Computed values

Q: What does r²SCAN give for AmB2O4Cl (P-1)?
A: The density of states effective mass for electrons is 15 mₑ, the effective density of states for electrons at T = 300 K is 1.4e+21 cm^-3, the energy of the next same-spin conduction band above the lowest conduction band is 0.00 eV, the separation between E_c↑ and E_c↓ is 2.52 eV, the effective hole mass is 27 mₑ and the density of states effective mass of holes is 16 mₑ.

Task: estimate the r²SCAN result for Sc2FeAgC (P4/mmm).
Answer: density of states at the Fermi level 0.34 per eV per atom